First-principles data

According to r2SCAN with spin–orbit coupling, p-type carriers in Y2ScIn3Te6 (C2/m, no. 12) (remark: The undoped crystal's own electrons and holes change the coefficient by 10 μV/K or more up to 10¹⁹ per cm³ at 300 K, up to 10¹⁹ at 600 K and up to 10²⁰ at 900 K, and the second set's often at heavier doping and lower temperature too. Those values, of which some even have their sign reversed, hang on the overlap, and on giving electrons and holes the same relaxation time. r2SCAN can close a real gap. HSE06 gives these bands no gap) has a Seebeck coefficient S at T = 900 K and doping concentration 1e+18 cm⁻³ of 3 uV/K, a Seebeck coefficient S at T = 900 K and doping concentration 1e+19 cm⁻³ of 7 uV/K and a Seebeck coefficient S at T = 900 K and doping concentration 1e+20 cm⁻³ of 42 uV/K.